Simulation summary

compound & symmetry & system & theory & result \\
\hline
Mg$_{2}$Au$_{4}$AlGa & P$\bar{3}$m1 & superlattice period 1 + 1 & PET-OMAD-S (machine-learned potential) & ΔH$_{f}$ -0.49 eV/atom \\
InTe3 & Cmcm & - & r2SCAN+rVV10 & stiffness matrix element C$_{11}$ 74.7 GPa; stiffness matrix element C$_{12}$ 19.8 GPa; stiffness matrix element C$_{13}$ 58.4 GPa; stiffness matrix element C$_{22}$ 45.7 GPa; stiffness matrix element C$_{23}$ 17.8 GPa; stiffness matrix element C$_{33}$ 74.4 GPa \\
CaNiCo$_{2}$O$_{6}$ & R$\bar{3}$ & temperature: 300 & Boltzmann equation in r2SCAN+rVV10 & direction-averaged lattice thermal conductivity κ$_{L}$ at 300 K from dispersion-corrected r2SCAN 34.7 W/m·K; r2SCAN BTE phonon thermal conductivity κ$_{ph}$ in the direction of poorest heat conduction at 300 K 9.17 W/m·K; ratio of maximum to minimum directional lattice thermal conductivity at 300 K from the Boltzmann transport equation with the r2SCAN functional 5.17; average phonon linewidth-to-frequency ratio at 300 K from the Boltzmann transport equation with r2SCAN 0.46 %; proportion of κ$_{L}$ due to wave-like phonon tunnelling at 300 K (Boltzmann equation, r2SCAN) 0.65 % \\
Sc$_{2}$Ti$_{4}$Zn$_{3}$N$_{3}$ & C2/c & - & r2SCAN meta-GGA & electron occupation of the 3d subshell per scandium atom 1.8; occupied Sc 3d band centre relative to E$_{F}$ -2.21 eV; electron occupation of the 3d subshell per titanium atom 2.8; occupied Ti 3d band centre relative to E$_{F}$ -2.26 eV; electron occupation of the 3d subshell per zinc atom 9.9; occupied Zn 3d band centre relative to E$_{F}$ -7.04 eV \\
C6H8Br2HgN2 & P-1 & - & r2SCAN+rVV10 & formation energy relative to the convex hull 235 meV per atom; crystal binding energy relative to isolated atoms 4.26 eV/atom; mass per unit volume 3.34 g/cm³; formation energy per atom including spin-orbit coupling -0.143 eV/atom \\
HgVSbCl$_{6}$ & P312 & - & r2SCAN+U+rVV10 & ΔH$_{f}$ -0.99 eV/atom \\
Li(NH$_{3}$)I & Cmc2$_{1}$ & electrons & HSE06 + SOC & thermopower at 600 K for a doping level of 1e+18 cm⁻³ -461 uV/K; thermopower at 600 K for a doping level of 1e+19 cm⁻³ -267 uV/K; thermopower at 600 K for a doping level of 1e+20 cm⁻³ -102 uV/K \\
LiBeBO$_{3}$ & P$\bar{1}$ & electrons & HSE06 + SOC & max. power factor/τ (Seebeck magnitude ≥ 100 μV/K, T = 300 K) 3.5 ×10¹⁰ W/(m K² s); max. power factor/τ (Seebeck magnitude ≥ 100 μV/K, T = 600 K) 10 ×10¹⁰ W/(m K² s) \\
U3HfSb5 & P63/mcm & - & r2SCAN+rVV10 & N(E$_{F}$) including spin-orbit coupling 0.62 per eV per atom \\
Zr$_{3}$NiIr$_{2}$InGa$_{2}$ & Amm2 & - & r2SCAN meta-GGA & G 63.0 GPa; Young's modulus 167 GPa; Poisson coefficient 0.33; mass per unit volume 10.4 g/cm³; B 159 GPa; universal elastic anisotropy (A$_{U}$) 2.3 \\
BeTe & F$\bar{4}$3m & - & an optimally tuned hybrid (PBE-based, with a spin-orbit correction) & calculated difference between the minimum direct gap and the fundamental gap with the optimally tuned hybrid functional 1.80 eV \\
CrCuAu6 & P4/mmm & - & r2SCAN + SOC & spin-only magnetisation 0.40 T \\